Computed values

At the MS2 level, Ga4Al2As5P (P1) (remark: doubtful: it includes the strain energy of another functional's geometry) shows an energy of mixing from Ga2AlP3 and Ga2AlAs3 in the Cc structure of 4.257 meV/atom.